Computed values

| crystal | symmetry | experimental value | functional | remark | formation energy [eV/atom] |
|---|---|---|---|---|---|
| NiPd11Tl4H3 | Pmmm | - | r2SCAN | - | -0.23 |
| AgCdAsS4 | No. 82 | - | r2SCAN | - | -0.30 |
| LaTi2Si2N | No. 139 | - | HSE06 | - | -0.63 |
| Hf2FeNiIr2Al2 | No. 115 | - | r2SCAN | - | -0.79 |
| ThTi2O6 | C2/m | formation enthalpy -3095 kJ/mol (monoclinic (thorutite), 298 K) | r2SCAN | - | -3.62 |
| Ba2MnPt4Sb3 | P-4m2 | - | r2SCAN | - | -0.87 |
| Y2Pd3Ag4 | No. 12 | - | r2SCAN | - | -0.47 |
| NaBa4Sb3O12 | Im-3m | - | r2SCAN+rVV10, corrected for spin-orbit coupling | - | -2.45 |
| Ba2PdAgSb2 | No. 187 | - | r2SCAN+rVV10 | - | -0.97 |
| Ti3NbP5 | No. 156 | - | r2SCAN+rVV10 | - | -1.11 |
| Mn5Al2 | R-3m | - | SevenNet-0 (machine-learned potential) | - | -0.13 |
| K2HgBr2F2 | I4/mmm | - | r2SCAN+rVV10 | - | -1.92 |
| RuFe2Al3 | No. 123 | - | RPA@PBEsol | doubtful: it includes the strain energy of another functional's geometry | -0.37 |
| RuPt2 | No. 164 | - | LDA | - | 0.02 |
| PdRhTe6 | No. 148 | - | r2SCAN+rVV10 | - | -0.23 |
| ordered Na1.5Li0.5USe3 | No. 12 | - | r2SCAN+rVV10 | - | -1.52 |
| Sc2Al3Ge | No. 166 | - | r2SCAN | - | -0.52 |
| Fe2NiAl | No. 71 | - | r2SCAN | - | -0.26 |
| Sr3Cu2O5 | Immm | - | r2SCAN | - | -2.16 |
| Gd3RuO7 | No. 63 | - | r2SCAN | - | -2.96 |
| MoCr4Ru | No. 216 | - | r2SCAN | - | 0.28 |
| K4CaU3S12 | No. 229 | - | r2SCAN+rVV10 | - | -1.50 |
| Mg2Zn2Te3I2 | No. 119 | - | r2SCAN+rVV10 | - | -0.84 |
| Nb4CrFeB4 | No. 83 | - | r2SCAN | - | -0.66 |